First-principles data

compound; space group; functional; result
monoclinic Ge₅SiC₂; Pm, No. 6; PBEsol; "unit-cell volume 135.9 Å³; number of atoms in the cell 8; volume per atom 16.99 Å³"
WPdNi4; F-43m; MS-PBEl; unit-cell volume (24 atoms) 280.5 Å³
rhombohedral GeSiP₂; R3m, No. 160; r2SCAN; "unit-cell volume (hexagonal axes) 267.1 Å³; number of atoms in the cell 12"
orthorhombic Fe₃Pt₄Ni₅; Amm2, No. 38; PET-OMat-S (machine-learned potential); unit-cell volume (24 atoms) 308.6 Å³
hexagonal LaAgGa; P6₃/mmc, No. 194; r²SCAN+D3(BJ); "unit-cell volume 141.8 Å³; number of atoms in the cell 6"
hexagonal BaCo₂Ge; P6₃/mmc, No. 194; HISS; "unit-cell volume 187.8 Å³; number of formula units Z 2"
tetragonal Ga₃Al₂As₅; I4̄m2, No. 119; TPSS; "unit-cell volume 465.5 Å³; number of atoms in the cell 20"
HfTaN2; Pbcm; r2SCAN; "unit-cell volume 177.1 Å³; number of formula units Z 4"
orthorhombic ZrO₂; Pca2₁, No. 29; PET-MAD-S 1.6+D3(BJ) (machine-learned potential); "unit-cell volume 135.3 Å³; number of formula units Z 4; volume per atom 11.28 Å³"
cubic Mn₈CN; Fm3̄m, No. 225; MACE-MPA-0 (machine-learned potential); "unit-cell volume 425.1 Å³; number of atoms in the cell 40"
rhombohedral LiCa₄C₆N₃; R3m, No. 160; r2SCAN; "unit-cell volume (hexagonal axes, Z = 3) 548.1 Å³; volume per atom 13.05 Å³"
CdSn2ZnO4; P4mm; SevenNet-0+D3(BJ) (machine-learned potential); "unit-cell volume 250.0 Å³; number of atoms in the cell 16; volume per atom 15.62 Å³"